Computed values

## Y2ScSb3 (space group Immm)
MACE-MPA-0 (machine-learned potential) results
unit cell volume (Z = 2): 342.6 Å³

## BrClFr2I4K4 (space group Cm, no. 8)
PET-MAD-S 1.6 (machine-learned potential) results
volume of the conventional unit cell: 1103 Å³
number of formula units Z: 2

## Cd3Hg2S8Zn3 (space group P3m1, no. 156)
DFT-PBEsol results
unit cell volume: 363.5 Å³
number of atoms in the cell: 16

## Au2EuP2Sr (space group Imm2, no. 44)
PET-OMat-S (machine-learned potential) results
cell volume (24 atoms): 551.5 Å³

## ordered Sn0.375Ge0.0625Si0.5625 (space group R3m, no. 160)
DFT-PBE results
unit-cell volume (hexagonal axes): 1252 Å³
number of atoms in the cell: 48

## CI2Sc2 (space group R-3m, no. 166)
HSE06+D3 results
unit cell volume (hexagonal axes, Z = 3): 327.0 Å³

## Ag3SnTe4 (space group I-42m, no. 121)
r2SCAN+rVV10 results
unit cell volume: 513.8 Å³
number of formula units Z: 2

## SnSb2O6 (space group R3)
PBE+D3(BJ) results
unit cell volume (hexagonal axes): 404.4 Å³
number of atoms in the cell: 27

## CGe2 (space group I-4m2, no. 119)
DFT-r2SCAN results
unit cell volume (Z = 4): 180.7 Å³

## AuPt (space group Pm-3m, no. 221)
SevenNet-l3i5 (machine-learned potential) results
cell volume (2 atoms): 33.72 Å³

## Ga3In3N4Sb2 (space group Cm, no. 8)
PET-MAD-S 1.6+D3(BJ) (machine-learned potential) results
unit cell volume (24 atoms): 423.1 Å³

## Cu2K2LiS3 (space group Amm2, no. 38)
DFT-r2SCAN results
volume of the unit cell: 390.9 Å³
number of atoms in the cell: 16

## MoO6W (space group P1, no. 1)
DFT-PBEsol results
unit cell volume: 110.9 Å³
number of formula units Z: 1

## ordered NbAs0.5P0.5 (space group Cm, no. 8)
PET-MAD-S 1.6 (machine-learned potential) results
volume of the unit cell (16 atoms): 268.2 Å³

## AlMg3Y3Zn2 (space group P-62m, no. 189)
DFT-r2SCAN results
conventional cell volume (Z = 1): 207.7 Å³
volume per atom: 23.08 Å³

## Au2Ca2Ga3Mg (space group Cm, no. 8)
DFT-r2SCAN results
unit cell volume: 327.8 Å³
number of formula units Z: 2

## Tl2CuHgCl6 (space group C2/m)
r2SCAN+rVV10 results
unit cell volume (Z = 2): 525.6 Å³
volume per atom: 26.28 Å³

## Cd3Hg3S4Te2 (space group P3m1, no. 156)
DFT-PBEsol results
unit cell volume (12 atoms): 336.6 Å³

## Hf2S2SeTe (space group P3m1)
PBE+D3(BJ) results
volume of the conventional unit cell (6 atoms): 141.9 Å³

## AgAl2LiSe3Te (space group P1, no. 1)
PET-OMAD-S (machine-learned potential) results
unit cell volume: 198.8 Å³
number of atoms in the cell: 8
volume per atom: 24.85 Å³

## ordered Si0.5Sn0.5 (space group I-4m2, no. 119)
GFN1-xTB (tight binding) results
cell volume: 324.7 Å³
number of atoms in the cell: 12

## Pb2GeSSe2 (space group Immm)
AM05 results
cell volume V: 314.6 Å³
number of formula units Z: 2

## AlNb5Sb2 (space group I4/mcm, no. 140)
r2SCAN+rVV10 results
volume of the conventional unit cell (32 atoms): 583.7 Å³

## Co3Fe2Pt4 (space group C2/m, no. 12)
EAM (force field) results
cell volume V: 226.9 Å³
number of formula units Z: 2
volume per atom: 12.61 Å³